Within r2SCAN with HSE06 band edges, an As(Si) center in coesite (silica) (Wyckoff site 8f, x = 0.22, y = 0.41, z = 0.46) is found to have a transition level above valence band (+1/0) of 4.27 eV, a transition level below conduction band (+1/0) of 3.44 eV, a transition level above valence band (0/-1) of 4.27 eV and a transition level below conduction band (0/-1) of 3.44 eV.